RbMnSe₂ (I4̄m2, no. 119) was studied in HSE06, where its magnetic moment per formula unit equals 4.0 μB.

Within PBEsol, PrIrPt (Imma) (remark: another spin order may be lower) is found to have a magnetic moment per formula unit of 2.04 μB.

CeMoO₄Cl (Pc, no. 7) was studied in PBE, where its magnetic moment per formula unit equals 1.00 μB.

NpNi2Si2 (I4/mmm) was studied in HSE06 (remark: not the ground state), where its magnetic moment per formula unit equals 3.64 μB.

D03 Mg₃Pr was studied in PBEsol+SOC (remark: other calculations of this phase find no net moment), where its magnetic moment per formula unit equals 2.31 μB.

Within revPBE, UB₄ (P4/mbm, no. 127) (remark: in its own antiferromagnetic order) is found to have a magnetic moment per formula unit of 0.00 μB.

Fe₂Co₃PtNi₂ (Cmmm, no. 65) was studied in HSE06 (remark: another spin order may be lower), where its magnetic moment per formula unit equals 13.75 μB.

Ti3Zn2B5 (R-3m) was studied in PBE, where its magnetic moment per formula unit equals 0.00 μB.

Within AM05, α-USi₂ is found to have a magnetic moment per formula unit of 0.00 μB.

Within r2SCAN, Tb4CuS3 (R-3m) (remark: 4f moments left out) is found to have a magnetic moment per formula unit of 0.00 μB.

Within r2SCAN+rVV10, Cs₂CdZn₃Bi₄ (Ibam, no. 72) is found to have a magnetic moment per formula unit of 0.00 μB.

Within r2SCAN, FeCo₅Au₂N₂ (I4/mmm, no. 139) (remark: another spin order may be lower) is found to have a magnetic moment per formula unit of 10.88 μB.

Within r2SCAN, CeRuAsO (P4/nmm, no. 129) is found to have a magnetic moment per formula unit of 0.81 μB.

CsHg₂AsI₂ (P4̄m2, no. 115) was studied in r2SCAN+rVV10, where its magnetic moment per formula unit equals 0.00 μB.

Within r2SCAN, LiTi4CrBi2 (I4/mcm) is found to have a magnetic moment per formula unit of 1.00 μB.

SrAu₂O₄ (I4₁/a, no. 88) was studied in PBE, where its magnetic moment per formula unit equals 0.00 μB.